DFT results

crystal, system, theory, Sommerfeld coefficient γ [mJ/(mol K²)]
D019 MoCo3, -3% uniaxial strain parallel to [1-100], PBEsol+DMFT, 17.916